Within r2SCAN+rVV10 and r2SCAN, Sb2F7 in P21/m is found to have a Fröhlich α (electrons) of 10.1, a Fröhlich α (holes) of 10.4 and an average energy of the polar longitudinal-optic modes of 37 meV. Within r²SCAN, BaPdP₂O₈ in C2/m is found to have a Fröhlich α (electrons) of 3.85, a stabilisation energy of the electron polaron of 188 meV and an average energy of the polar longitudinal-optic modes of 47 meV.